{"formula": "ZrOTe", "sg": "P4/nmm", "xc": "HSE06+D3", "net moment [μB/formula unit]": 0.00}
{"formula": "Co2Pt", "sg": "Cmcm", "xc": "DFT-LDA", "net moment [μB/formula unit]": 3.77}